crystal; space group; method; cell volume V [Å³]; number of formula units Z
Al5Ti3; Pmmm, orthorhombic; PET-MAD-S 1.6 (machine-learned potential); 126.6; 1